Computed values

Crystal; Symmetry; Theory; Result
In3PSb2; No. 119; PBE+D3(BJ); "volume of the conventional unit cell 384.3 Å³; number of atoms in the cell 12"
GaZn2NO2; No. 36; DFT (PBEsol); unit cell volume (Z = 4) 281.3 Å³
AlZnBS4; No. 82; r2SCAN+rVV10; cell volume (14 atoms) 259.0 Å³
Pd2AuIn; P4/mmm; revTPSS; "unit cell volume 65.09 Å³; number of atoms in the cell 4; volume per atom 16.27 Å³"
CuNaFr2F6; No. 225; r2SCAN meta-GGA; "cell volume V 684.4 Å³; number of formula units Z 4; volume per atom 17.11 Å³"
schafarzikite-type MgSb2O4; -; r2SCAN meta-GGA; "unit cell volume (Z = 4) 430.9 Å³; volume per atom 15.39 Å³"
Zn3Ni4Si; No. 123; r2SCAN meta-GGA; "conventional cell volume 91.36 Å³; number of formula units Z 1"
In4MgAs4Se; No. 160; DFT (PBEsol); "unit cell volume (hexagonal axes, Z = 3) 837.8 Å³; volume per atom 27.93 Å³"